DFT results

[r2SCAN+U] ZnMo₂O₄ (P1, No. 1): hull distance = 36 meV per atom, density = 6.40 g/cm3
[r2SCAN] TiCoNiRh (Pmmm, No. 47): colour parameter L* = 85, a* (CIELAB colour) = -1, yellowness (b*) = -1, chroma (C*_ab) = 1